DFT results

hexagonal PdSc3Te2Zr3 (space group P-62m) | r²SCAN | volume-normalised absorption cross-section of a small spherical particle in water over 400–700 nm 18 μm²/μm³ | volume-normalised absorption cross-section of a small spherical particle in water over 700–1350 nm 5.6 μm²/μm³
BaPt5Sn3 (space group Cmcm) | r²SCAN | volume-normalised absorption cross-section of a small spherical particle in water over 400–700 nm 21 μm²/μm³ | volume-normalised absorption cross-section of a small spherical particle in water over 700–1350 nm 5.8 μm²/μm³
orthorhombic RuSbTe (space group Pmn2_1) | r²SCAN | volume-normalised absorption cross-section of a small spherical particle in water over 400–700 nm 6.5 μm²/μm³ | volume-normalised absorption cross-section of a small spherical particle in water over 700–1350 nm 2.8 μm²/μm³
MoInSn (space group Fddd) | r²SCAN | volume-normalised absorption cross-section of a small spherical particle in water over 400–700 nm 11 μm²/μm³ | volume-normalised absorption cross-section of a small spherical particle in water over 700–1350 nm 4.9 μm²/μm³
tetragonal La5N2Sn2 (space group P4/mmm) | r²SCAN+rVV10 | volume-normalised absorption cross-section of a small spherical particle in water over 400–700 nm 13 μm²/μm³ | volume-normalised absorption cross-section of a small spherical particle in water over 700–1350 nm 5.0 μm²/μm³
Sr3PdAs4 (space group Immm) | r²SCAN+rVV10 | volume-normalised absorption cross-section of a small spherical particle in water over 400–700 nm 9.3 μm²/μm³ | volume-normalised absorption cross-section of a small spherical particle in water over 700–1350 nm 3.0 μm²/μm³
rhombohedral La3NZn (space group R-3c) | r²SCAN+rVV10 | volume-normalised absorption cross-section of a small spherical particle in water over 400–700 nm 24 μm²/μm³ | volume-normalised absorption cross-section of a small spherical particle in water over 700–1350 nm 5.8 μm²/μm³
orthorhombic CaS4Y3 (space group Pmmm) | r²SCAN | volume-normalised absorption cross-section of a small spherical particle in water over 400–700 nm 53 μm²/μm³ | volume-normalised absorption cross-section of a small spherical particle in water over 700–1350 nm 5.3 μm²/μm³
monoclinic HfMgZn11 (space group C2/m) | r²SCAN | volume-normalised absorption cross-section of a small spherical particle in water over 400–700 nm 7.9 μm²/μm³ | volume-normalised absorption cross-section of a small spherical particle in water over 700–1350 nm 3.8 μm²/μm³
MgZrPtAg (space group F-43m) | r²SCAN | volume-normalised absorption cross-section of a small spherical particle in water over 400–700 nm 19 μm²/μm³ | volume-normalised absorption cross-section of a small spherical particle in water over 700–1350 nm 7.8 μm²/μm³
monoclinic Au2Ba2P (space group C2/m) | r²SCAN+rVV10 | volume-normalised absorption cross-section of a small spherical particle in water over 400–700 nm 16 μm²/μm³ | volume-normalised absorption cross-section of a small spherical particle in water over 700–1350 nm 4.9 μm²/μm³
Ca6CuAg5 (space group Cmmm) | r²SCAN | volume-normalised absorption cross-section of a small spherical particle in water over 400–700 nm 45 μm²/μm³ | volume-normalised absorption cross-section of a small spherical particle in water over 700–1350 nm 7.9 μm²/μm³
tetragonal NiRuZr4 (space group I422) | r²SCAN | volume-normalised absorption cross-section of a small spherical particle in water over 400–700 nm 13 μm²/μm³ | volume-normalised absorption cross-section of a small spherical particle in water over 700–1350 nm 4.2 μm²/μm³
orthorhombic IrMoRh2 (space group Cmcm) | r²SCAN | volume-normalised absorption cross-section of a small spherical particle in water over 400–700 nm 5.4 μm²/μm³ | volume-normalised absorption cross-section of a small spherical particle in water over 700–1350 nm 2.7 μm²/μm³
orthorhombic AuCa6Pd5 (space group Immm) | r²SCAN | volume-normalised absorption cross-section of a small spherical particle in water over 400–700 nm 38 μm²/μm³ | volume-normalised absorption cross-section of a small spherical particle in water over 700–1350 nm 3.3 μm²/μm³
hexagonal In6LaY2 (space group P6/mmm) | r²SCAN | volume-normalised absorption cross-section of a small spherical particle in water over 400–700 nm 14 μm²/μm³ | volume-normalised absorption cross-section of a small spherical particle in water over 700–1350 nm 4.7 μm²/μm³